{"compound": "NaLiCdO₂", "space_group": "P3m1, #156", "method": "MACE-MPA-0 (machine-learned potential)", "atomic volume [A^3/atom]": 12.9}
{"compound": "SrLa₂P₂N₆", "space_group": "P1̄, #2", "method": "r2SCAN meta-GGA", "atomic volume [A^3/atom]": 15.4}